DFT results

CuMg2GaSe4 (I-42m) was studied in r2SCAN+rVV10, where its formation energy equals -0.97 eV/atom.